Calculated properties

compound; symmetry; system; functional; remark; result
orthorhombic platinum silicide; Pnma, No. 62; (100)-plane biaxial strain: +3%, cell clamped out of plane; GGA-PBEsol; without LO-TO splitting; highest-frequency Γ mode without LO–TO splitting 381 cm^-1
CdSnBr4; C2/m; (100) surface; r²SCAN+rVV10; -; surface energy 0.10 J m⁻²